Calculated properties

crystal & symmetry & functional & electronic specific-heat coefficient γ [mJ/(mol K²)] \\
\hline
CrMo3C2N2 & P3m1 & PBEsol+DMFT & 8.624 \\
CoGe$_{2}$ & Fm$\bar{3}$m, No. 225 & PBEsol+DMFT & 3.516 \\